Formula  Space group  Theory  Result
Se6 Ti2 Zr1  P3̄m1  rVV10  volume of the unit cell 212.3 Å³; number of formula units Z 1; volume per atom 23.59 Å³
S  Cmme  r2SCAN+D3(BJ)  volume of the unit cell 194.0 Å³; number of atoms in the cell 8
C2 Hf1 Si1  P3m1  MACE-MPA-0 (machine-learned potential)  volume of the unit cell (12 atoms) 158.8 Å³
Cs1 Na2 Sb1  R3m  DFT-r2SCAN  volume of the unit cell (hexagonal axes) 517.5 Å³; number of formula units Z 3
Ga1 In3 S1 Se3  Cm  PET-OMat-S+D3(BJ) (machine-learned potential)  volume of the unit cell 436.6 Å³; number of formula units Z 2
Bi1 Mg3 Pd4  R3̄m  r2SCAN+rVV10  volume of the unit cell (hexagonal axes, 24 atoms) 403.4 Å³
Zr2CrAl3  R-3m  DFT-r2SCAN  volume of the unit cell (hexagonal axes) 318.2 Å³; number of atoms in the cell 18
NiC2N2SeS  Cm  LDA+U  volume of the unit cell (14 atoms) 217.6 Å³
Au2 Ga1 Y2  Cmmm  MACE-MPA-0 (machine-learned potential)  volume of the unit cell (10 atoms) 227.5 Å³; volume per atom 22.75 Å³
Ni1 Sc4 Zn1  F4̄3m  DFT-r2SCAN  volume of the unit cell (Z = 16) 1886 Å³
C1 Cd1 N2  R3̄m  DFT-HSE06  volume of the unit cell (hexagonal axes, 12 atoms) 159.9 Å³
Hf1 Mo3 Si12 Ti2  C222  DFT-r2SCAN  volume of the unit cell (Z = 2) 501.1 Å³
B6 Dy5 O18 Tc1  P1̄  DFT-r2SCAN  volume of the unit cell 342.3 Å³; number of atoms in the cell 30; volume per atom 11.41 Å³
C1 F6 Mg6 O1  Fm3̄m  DFT-r2SCAN  volume of the unit cell 625.0 Å³; number of formula units Z 4
Co4 Y3  Immm  DFT-r2SCAN  volume of the unit cell 270.8 Å³; number of formula units Z 2; volume per atom 19.34 Å³
ZnSiP2  P3m1  DFT-PBEsol  volume of the unit cell 76.72 Å³; number of formula units Z 1; volume per atom 19.18 Å³
Y6SbP3Se2  C2/m  DFT-r2SCAN  volume of the unit cell (24 atoms) 585.1 Å³
SrCaFeTaO6  F-43m  MACE-MPA-0 (machine-learned potential)  volume of the unit cell (40 atoms) 512.0 Å³
Cu1 Lu11 O28 Ta4  P1  r2SCANh  volume of the unit cell (Z = 1) 549.1 Å³; volume per atom 12.48 Å³
Ir1 Ru1 Si4  R3̄m  DFT-PBE  volume of the unit cell (hexagonal axes, Z = 3) 275.8 Å³
ZrNb5CN5  P4mm  PET-OMat-S (machine-learned potential)  volume of the unit cell (12 atoms) 136.4 Å³; volume per atom 11.37 Å³
2H-YCuO2  P63/mmc  MACE-MPA-0 (machine-learned potential)  volume of the unit cell (Z = 2) 127.0 Å³; volume per atom 15.88 Å³
Cu1 Na4 O3  Immm  r2SCAN+U  volume of the unit cell 252.5 Å³; number of formula units Z 2; volume per atom 15.78 Å³
B2 Dy1 Fe3  P6/mmm  DFT-PBEsol  volume of the unit cell (Z = 1) 63.43 Å³
Co7Ge  Pmm2  DFT-r2SCAN  volume of the unit cell (8 atoms) 88.08 Å³
ordered W₀.₅Mo₁.₅AgPt  Pmm2  PET-OMat-S (machine-learned potential)  volume of the unit cell (8 atoms) 126.8 Å³
Co3 Cu2 Pt2  C2/m  MACE-MPA-0 (machine-learned potential)  volume of the unit cell (14 atoms) 179.7 Å³
Ba2 Mo2 N1 O5  P4/mmm  vdW-DF3-opt1  volume of the unit cell (Z = 1) 130.9 Å³
Al1 S1  C2/m  r2SCAN+D3(BJ)  volume of the unit cell (8 atoms) 174.8 Å³
Al6 Au1 Co1  P6̄m2  DFT-PBE  volume of the unit cell (Z = 1) 127.7 Å³
Cr3 Ge2 W3  R32  MACE-MPA-0 (machine-learned potential)  volume of the unit cell (hexagonal axes, Z = 3) 327.7 Å³; volume per atom 13.66 Å³
Nb1 O2 P1 Sr1  P4/mmm  DFT-r2SCAN  volume of the unit cell (Z = 1) 83.08 Å³; volume per atom 16.62 Å³